Simulation summary

formula	space group	theory	net spin moment with SOC [μB per formula unit]
6R-TaS₂	-	r2SCAN+rVV10	0.15
Ac₅Pu₂S₁₂	C2/m	r2SCAN+rVV10	0.95
tetragonal U₃Si	-	r2SCAN meta-GGA	1.36
Ba₂Sr₆Pt	Fm-3m	r2SCAN meta-GGA	0.19
Bi₁₃O₂₀	I23	r2SCAN meta-GGA	1.00
La₆IrSb₂	P-62m	r2SCAN+rVV10	1.54
Sr6Bi2AsS	P21/c	r2SCAN+rVV10	0.97
Y₁₂Ni₆Pb	Im-3	r2SCAN meta-GGA	1.82